Calculated properties

Li2GeSe3 (Amm2) (bands: hse06, direction: fastest, kelvin: 300, field: 100, length: 50) was studied in ensemble Monte Carlo (on r2SCAN's valleys corrected by HSE06) (remark: with couplings borrowed from higher states), where its peak electron drift velocity equals 1.26 10⁷ cm/s, its field strength at which the electron drift velocity rises to 90% of its maximum equals 110 kV/cm, its relative decrease in electron velocity between the peak-velocity field and twice that field equals 17 %, its electron drift velocity vd at E = 100 kV/cm equals 1.09 10⁷ cm/s, its electron ⟨E⟩ at 100 kV/cm equals 0.095 eV and its electron v_avg from x = 0 to 50 nm under an applied field of 100 kV/cm equals 1.08 10⁷ cm/s.